Ti5TaIr2 (space group P-4m2) was studied in SevenNet-l3i5 (machine-learned potential), where its E_form equals -0.57 eV per atom.
Within r²SCAN, YScGaN3 (space group P3m1) is found to have an E_form of -1.39 eV per atom.
Mg5Ga6O14 (space group Cmc21) was studied in r²SCAN, where its E_form equals -2.35 eV per atom.
VSeCl (space group C2/m) was studied in r²SCAN+rVV10, where its E_form equals -1.33 eV per atom.
Within PET-OMat-S (machine-learned potential), Sn3Pb3Se2Te4 (space group Pm) is found to have an E_form of -0.40 eV per atom.
CaY2Al9 (space group R-3m) was studied in r²SCAN, where its E_form equals -0.36 eV per atom.
CuAl2AsSe2 (space group I-4m2) was studied in GGA-PBEsol, where its E_form equals -0.53 eV per atom.
MnFeAl4 (space group P4/mmm) was studied in PET-OMat-S (machine-learned potential), where its E_form equals -0.31 eV per atom.
SrPdAu4In (space group I-4m2) was studied in r²SCAN, where its E_form equals -0.55 eV per atom.
HfNb2V3N6 (space group P312) was studied in HSE (remark: doubtful: it includes the strain energy of another functional's geometry), where its E_form equals -1.25 eV per atom.
Zr2TiSn2Se10 (space group P3m1) was studied in rev-vdW-DF2, where its E_form equals -0.89 eV per atom.
Within HSE, Ag2HgSnSTe3 (space group Cm) is found to have an E_form of -0.25 eV per atom.
CuAgAuZn3 (space group P2_1/m) was studied in r²SCAN, where its E_form equals -0.04 eV per atom.
RbLiCuBr4 (space group P-1) was studied in r²SCAN+U+rVV10, where its E_form equals -1.22 eV per atom.
Within MACE-MPA-0 (machine-learned potential), MgIr2O6 (space group P4_2/mnm) is found to have an E_form of -1.33 eV per atom.
Within r²SCAN, SrPdN (space group P4_2/mmc) is found to have an E_form of -0.60 eV per atom.
AlGeP (space group P3m1) was studied in r²SCAN, where its E_form equals -0.43 eV per atom.
Within r²SCAN+rVV10, Mg2InSb2 (space group P-3m1) is found to have an E_form of -0.29 eV per atom.
Ba2SrB18 (space group P4/mmm) was studied in r²SCAN, where its E_form equals -0.51 eV per atom.
Within GGA-PBEsol, BSiGeP (space group Cc) is found to have an E_form of -0.09 eV per atom.
Within GGA-PBEsol, CoPSe (space group Pca2_1) is found to have an E_form of -0.57 eV per atom.
Within PET-OMat-S+D3(BJ) (machine-learned potential), CBr2Se4 (space group Pna2_1) is found to have an E_form of 0.06 eV per atom.
Within r²SCAN, Au4PbP10 (space group R3m) is found to have an E_form of -0.14 eV per atom.
MoZnGa2 (space group I4/mmm) was studied in r²SCAN, where its E_form equals -0.16 eV per atom.